Computed values

Tb₃Fe₅O₁₂ [Ia-3d] was studied in DFT (LDA) (remark: 4f moments left out), where its magnetization M equals 0.25 μB/atom. Experiment gives it a saturation moment per atom of 0.91 μB (garnet, saturation moment at 0 K).
Within DFT-r2SCAN, the (110) face of NbO-type WN (terminated by half a layer of W₂N₂, with WN beneath) is found to have a mean of the two principal surface stresses (tension positive) of 1.6 N/m.